Simulation summary

| formula | space group | case | method | E_onset (α = 10 μm⁻¹) [eV] | reflectance R at λ = 589 nm [%] | optical constant n at 589 nm | extinction coefficient κ (λ = 589 nm) | optical constant n at 193 nm | extinction coefficient κ (λ = 193 nm) |
|---|---|---|---|---|---|---|---|---|---|
| trigonal Ba3As2S8 | P-3m1 | -1.5% biaxial strain in the (0001) plane | HSE06 | 3.963 | 16.87 | 2.394 | 0.000 | 2.931 | 1.279 |